First-principles data

Hf2Pt2Co2ZnGa (P-4m2), uniaxially strained by +0.75% along [110] by r2SCAN meta-GGA → density of states within about 0.2 eV of the Fermi level 0.231 states/eV per atom, spin polarisation near the Fermi level 94.94 %, largest spin moment on one atom 1.477 μB
Ca2PN3 (Cmce), electrons by r2SCAN+SOC → Seebeck coefficient at 600 K (doping 1e+18 per cm³) -592 μV/K, Seebeck coefficient at 600 K (doping 1e+19 per cm³) -396 μV/K, Seebeck coefficient at 600 K (doping 1e+20 per cm³) -223 μV/K, Seebeck coefficient at 600 K (doping 1e+21 per cm³) -104 μV/K
Nb7S8 (P3m1) by r2SCAN meta-GGA → volume 17 Å³ per atom
Ca2(O2)F2 (C2/m) by r2SCAN meta-GGA → mean electron effective mass 1.00 electron masses
CaAl2O(BO3)2 (R-3c) by r2SCAN meta-GGA → mean phonon frequency (Ca) 213 cm-1, mean phonon frequency (Al) 485 cm-1, mean phonon frequency (B) 918 cm-1, mean phonon frequency (O) 513 cm-1
SnSiO4 (P6_3mc) by rigid-ion Morse (force field) → elastic Debye temperature 359.5 K
Ba7Ca2Mn3Cr2O20 (C2/m) by r2SCAN+U → mean Bader basin volume (Ba) 23.3 Å³, mean Bader basin volume (Ca) 11.1 Å³, mean Bader basin volume (Mn) 6.6 Å³, mean Bader basin volume (Cr) 7.6 Å³, mean Bader basin volume (O) 14.2 Å³
Bi2YInO6 (Pc), biaxially strained by -1.2% in the (001) plane by r2SCAN meta-GGA → volume 15 Å³ per atom
MgCd2F6 (P42/mnm) by r2SCAN meta-GGA → hole mass (in the ab plane) 2.8 m_e, hole mass (along c) 4.9 m_e
Rh3SnB (R-3m) by r2SCAN meta-GGA → states at the Fermi level per eV per atom of its element (Rh 4d) 0.81, states at the Fermi level per eV per atom of its element (Sn 5s) 0.13, states at the Fermi level per eV per atom of its element (Sn 5p) 0.18, states at the Fermi level per eV per atom of its element (B 2p) 0.086
InSn2S4 (C2/m) by r2SCAN+rVV10 → spin polarisation of the current, negative for the minority spin 0.00 %, root-mean-square Fermi velocity 4.37 10⁵ m/s, lowest plasma frequency of any direction 1.63 eV, resistivity times mean free path 39.7 10⁻¹⁶ Ω m², resistivity times mean free path, along the best axis 21.2 10⁻¹⁶ Ω m², resistivity times mean free path, along the worst axis 83.8 10⁻¹⁶ Ω m²
La4MgIr (F-43m) by r2SCAN meta-GGA → electrons per atom (filled shells, La 5d) 2.3, band centre from the Fermi level (filled shells, La 5d) -1.43 eV, electrons per atom (filled shells, La 4f) 0.1, band centre from the Fermi level (filled shells, La 4f) -1.51 eV, electrons per atom (filled shells, Ir 5d) 7.9, band centre from the Fermi level (filled shells, Ir 5d) -2.72 eV
LaPt3P (I4mm) by r2SCAN meta-GGA → field gradient Vzz (La) -0.56 ×10²¹ V/m², field gradient's asymmetry (La) 0.00, quadrupole coupling size (La) 2.77 MHz, highest NQR line (La) 0.594 MHz, field gradient Vzz (P) -0.85 ×10²¹ V/m², field gradient's asymmetry (P) 0.00
Ba3InSn8 (P3m1) by r2SCAN meta-GGA → unscreened plasma energy of free electrons 2.39 eV, least unscreened plasma energy over polarisations 2.29 eV, lowest plasmon 11.36 eV, plasmonic quality −ε1/ε2 at 633 nm 0.53, sunlight absorbed by an opaque piece 30 %, daylight through a 10 nm film 18 %
tetragonal InGaAs2 (001) [zincblende (100)]/monoclinic Al2O3 (100) stack by r2SCAN+rVV10 with HSE06 band edges → valence offset (film less substrate) 4.06 eV, conduction offset (film less substrate) -2.02 eV
InGaAl3N5 (R3m), biaxially strained by +3% in the (0001) plane, cell otherwise fixed by CAM-B3LYP (remark: doubtful: the k-mesh, or the interpolation on it, may be too coarse) → theoretical smallest direct gap 6.184 eV
C16H14N2O3 (P-1) by r2SCAN+rVV10 → hole mass (along b) 5.4 m_e, hole mass (at 20° from [101]) 39 m_e
Si (111) covered by Zn by r2SCAN with HSE06 band edges → electron barrier 0.74 eV, hole barrier 0.38 eV [lab value: Zn on Si: Schottky barrier for electrons = 0.75 eV ((111) face, n-type, polycrystalline contact, C-V), Schottky barrier for holes = 0.5 eV (p-type)]
BaMgSn (P6_3/mmc) by r2SCAN meta-GGA → mean Bader charge (Ba) 1.24 e, mean Bader charge (Mg) 1.28 e, mean Bader charge (Sn) -2.53 e
Cu2OI (I-42d) by r2SCAN meta-GGA → magnetisation 0.16 T, spin polarisation at Fermi level -100 %
Heusler MnFe2Si, uniaxially strained by -1.5% along [001] by r2SCAN meta-GGA → density of states within about 0.2 eV of the Fermi level 0.708 states/eV per atom, mean Fermi velocity 1.724 10⁵ m/s, spin polarisation near the Fermi level 98.71 %, largest spin moment on one atom 2.800 μB, energy relative to the unstrained cell -2.485 meV/atom, uniaxial stress, positive in tension 0.642 GPa
Ti3MnB4 (Pmmm) by r2SCAN meta-GGA → electrons per atom (filled shells, Ti 3d) 2.9, band centre from the Fermi level (filled shells, Ti 3d) -2.31 eV, electrons per atom (filled shells, Mn 3d) 5.9, band centre from the Fermi level (filled shells, Mn 3d) -1.56 eV, electrons per atom (filled shells, B 2p) 2.6, band centre from the Fermi level (filled shells, B 2p) -4.25 eV
In5AsSb4 (R3m), +3% biaxial strain in the (0001) plane by r2SCAN meta-GGA → lattice constant a 4.715 Å, lattice constant c 55.08 Å, density 5.338 g/cm³, mean distance to the nearest neighbour 2.802 Å, shortest distance from Sb to its first shell of neighbours 2.839 Å, longest distance from Sb to its first shell of neighbours 2.870 Å
Mn3ZnF8 (C222), neutral F vacancy (V_F) (site 1 of 3), simulation box of 36 atoms by PBEsol+U (remark: not the ground state) → net spin moment of the cell 44 μB, largest spin moment on one atom 4.721 μB